Calculated properties

tetragonal Co3 Fe2 Mn1 (P4/mmm), +1.2% equibiaxial strain in (110) | HISS | net spin moment 2.45 μB/atom